{"formula": "SrLaY2Ru", "sg": "P4/mmm", "xc": "DFT (r2SCAN)", "elastic stiffness constant C11 [GPa]": 76.5, "elastic stiffness constant C12 [GPa]": 33.1, "elastic stiffness constant C13 [GPa]": 25.3, "elastic stiffness constant C33 [GPa]": 65.2, "elastic stiffness constant C44 [GPa]": 20.2, "elastic stiffness constant C66 [GPa]": 17.6}
{"formula": "NiPd6Ag2", "sg": "Fmmm", "xc": "DFT (r2SCAN)", "cell volume per atom [A^3/atom]": 15}
{"formula": "Sc3Co2Ga", "sg": "P4/mmm", "case": "-2.4% axial strain in the [001] direction", "xc": "DFT (r2SCAN)", "total magnetic moment per atom [μ_B/atom]": 0.2}
{"formula": "vertical ZrNI/HfS2 heterostructure of monolayers", "xc": "r²SCAN+rVV10 with HSE06 band edges", "remark": "this method failed a lab check: barrier for holes", "barrier height for holes going from HfS2 to ZrNI [eV]": -1.492}